DFT results

1. monoclinic Al5O6(AsO4) (P2/m): r2SCAN total magnetic moment per formula unit 0.00 μB
2. cubic Mg4MnN4 (P-43m): PBEsol (remark: doubtful; another spin order may be lower) magnetic moment 3.00 μB per formula unit
3. Yb2Al3Sn3 (Immm): r2SCAN net magnetic moment 0.00 μB/formula unit
4. triclinic Sr16AcBi7Sc7PaO48 (P-1): HSE06 total magnetic moment 0.00 μB per formula unit
5. tetragonal Fe2B (I4/mcm): LDA magnetic moment 3.13 μB/formula unit
6. monoclinic Cs7In5Si6O22 (Pm): r²SCANh magnetic moment 0.00 μB per formula unit
7. PbMnSe2 (I41/amd): HSE06 total spin moment 0.00 μB per formula unit
8. Ba4In2Ti2O11 (Amm2): HSE06 magnetic moment per formula unit 0.00 μB
9. hexagonal Cr3ZnInO8 (P63mc): r2SCAN (remark: another spin order may be lower) net magnetic moment 7.01 μB/formula unit
10. rhombohedral MoAl5 (R32): r2SCAN net moment 0.00 μB/formula unit
11. orthorhombic NaSi2N3 (Cmc21): HSE06 magnetic moment 0.00 μB/formula unit
12. rhombohedral Sr2Y3N4 (R-3m): PBEsol total spin moment 0.00 μB/formula unit
13. tetragonal Rb2Zr9Ru12Al5Sb2 (P-4m2): r2SCAN magnetic moment 0.00 μB/formula unit
14. tetragonal KNaMg2As2 (P4mm): r²SCAN+rVV10 total spin moment 0.00 μB/formula unit
15. triclinic Na4VO4 (P-1): r2SCAN net moment per formula unit 0.00 μB
16. LaNdFeO4 (I4mm): r2SCAN (remark: another spin order may be lower) magnetic moment 6.74 μB per formula unit
17. 1T-Sc2CCl2 (P-3m1): rev-vdW-DF2 net moment 0.00 μB/formula unit
18. monoclinic Cu2MgSiSe2S2 (C2): r²SCAN+rVV10 net magnetic moment per formula unit 0.00 μB
19. tetragonal FeCo2Ni2 (I4/mmm): RPBE magnetic moment 7.30 μB/formula unit
20. orthorhombic Ti2Fe7 (Fmmm): PBEsol (remark: another spin order may be lower) net magnetic moment 10.03 μB per formula unit
21. monoclinic As8P8Te4 (P21/c): r2SCAN magnetic moment per formula unit 0.00 μB
22. monoclinic Gd3Na2InS6 (C2/m): B3PW91 (remark: another spin order may be lower) magnetic moment per formula unit 21.0 μB
23. tetragonal MnPt2AsF3 (P4/nmm): r²SCAN+rVV10 (remark: the magnetic order is undecided) net moment per formula unit 4.83 μB
24. monoclinic Ti2Tc2C3 (C2/m): r2SCAN total spin moment 0.00 μB per formula unit
25. tetragonal Al2GeS (I-42d): HSE06 magnetic moment per formula unit 0.00 μB
26. MgSnI4 (C2/m): HSE06+D3 magnetic moment 0.00 μB per formula unit
27. orthorhombic Mg2AsN3 (Cmc21): HSE06 total magnetic moment 0.00 μB per formula unit
28. FrBiMnCl6 (P312): r²SCAN+U+rVV10 magnetic moment per formula unit 5.00 μB
29. orthorhombic BaMg2O3 (Cmc21): HSE06 total spin moment 0.00 μB per formula unit
30. orthorhombic PbRuO3 (Imma): r2SCAN magnetic moment 1.98 μB per formula unit
31. tetragonal Hf5Co4Zn (P4/mmm): HISS (remark: other calculations of this phase find no net moment) net moment per formula unit 3.98 μB
32. orthorhombic MoRu6Al5 (Immm): r2SCAN magnetic moment 0.00 μB per formula unit